Simulation summary

## trigonal ordered HgSe0.5Te0.5 (P3m1, no. 156), at 0.5 GPa
r²SCAN results
V/N: 32.2 Å^3/atom

## tetragonal WNi2Au (P4/mmm, no. 123)
MACE-MPA-0 (machine-learned potential) results
lowest q = 0 optical phonon frequency ν_opt (minus sign if imaginary): 67.81 cm-1

## orthorhombic cesium strontium iodide (CsSrI3) (Cmcm, no. 63)
r²SCAN+rVV10 results
occupation n_5p per Cs atom: 6.0
VBM-referenced center of mass of the occupied Cs 5p partial DOS: -7.06 eV
occupation n_5p per I atom: 5.7
VBM-referenced center of mass of the occupied I 5p partial DOS: -0.90 eV

## tapiolite-(Mn) (manganese tantalate)
PBEsol+U results
remark: without LO-TO splitting
highest optical phonon frequency at Γ: 869 cm-1

## orthorhombic PuOsH5 (Cmcm, no. 63)
r²SCAN results
theoretical direct gap E_g^dir: 0.54 eV

## trigonal Ca2Au2AsBi (P3m1, no. 156)
r²SCAN results
remark: without LO-TO splitting
highest optical phonon frequency at Γ: 197 cm-1

## triclinic C20H16N4O16Pr2 (P-1, no. 2)
r²SCAN+rVV10 results
stiffness coefficient c45: 4.1 GPa
stiffness coefficient c46: 0.1 GPa
stiffness coefficient c56: -10.2 GPa

## Mn (R-3m), at 5 GPa
GGA-PBEsol results
lowest q = 0 optical phonon frequency ν_opt (minus sign if imaginary): 136.2 cm-1

## triclinic C31H16BF13N2 (P1, no. 1)
r²SCAN+rVV10 results
energy above the hull (EAH): 312 meV per atom
crystal binding energy relative to isolated atoms: 5.34 eV per atom
mass density: 1.73 g/cc

## MgV6O15 (P1)
r²SCAN+U results
stiffness coefficient c46: -2.3 GPa
stiffness coefficient c56: -10.0 GPa

## Al0.1875Ga0.8125N/Al0.375Ga0.625N on Al0.1875Ga0.8125N(0001)
HSE06 + SOC results
conduction-band offset (second layer minus the first layer): 0.207 eV
theoretical E_g(first layer): 3.60 eV
theoretical E_g(second layer): 3.96 eV

## hexagonal RuIr2Si2(10-11) surface (P-6m2, no. 187)
r²SCAN results
remark: perhaps lowered by a distortion
surface energy γ: 1.12 J/m2

## hexagonal YbCuGe (P63/mmc, no. 194)
r²SCAN results
orbital-resolved DOS at E_F for Yb 5d (eV⁻¹ per Yb atom): 0.48
orbital-resolved DOS at E_F for Yb 4f (eV⁻¹ per Yb atom): 3.25
orbital-resolved DOS at E_F for Cu 3d (eV⁻¹ per Cu atom): 0.21
orbital-resolved DOS at E_F for Ge 4s (eV⁻¹ per Ge atom): 0.013
orbital-resolved DOS at E_F for Ge 4p (eV⁻¹ per Ge atom): 0.71

## orthorhombic Sc3RuZn2 (Cmmm, no. 65)
r²SCAN results
orbital-resolved DOS at E_F for Sc 3d (eV⁻¹ per Sc atom): 0.52
orbital-resolved DOS at E_F for Ru 4d (eV⁻¹ per Ru atom): 0.23
orbital-resolved DOS at E_F for Zn 3d (eV⁻¹ per Zn atom): 0.011

## alpha-nickel molybdate(110) surface, top layer 2 O, then NiO, from the bulk band edges
r²SCAN+U results
VBM depth below vacuum: 6.84 eV

## monoclinic ZnPdV2O6 (Cm, no. 8)
r²SCAN+U results
remark: the magnetic order is undecided
site magnetic moment (max.): 0.63 μ_B
saturation magnetisation μ_0M_s: 0.03 T
Fermi-level spin polarization magnitude: 30 %
energy advantage of parallel spin alignment over the best alternative arrangement: 0.0 meV per magnetic atom